Simulation summary

formula	space group	system	theory	result
CsVCl3	P63/mmc	transition: Néel	r2SCAN linear response, mean field	mean-field T_N from linear-response exchange constants 472 K
Ni4CrCl10	Pnnm	transition: Néel	r2SCAN+U linear response	mean-field T_N from linear-response exchange constants 205 K; Curie-Weiss temperature from linear response -174 K; magnon bandwidth from linear-response theory 65 meV; spin-wave speed c from linear-response exchange parameters 15.1 km s⁻¹
CsMnFeTe3	C2/m	-	r2SCAN linear response, mean field	mean-field T_N from linear-response exchange constants 1336 K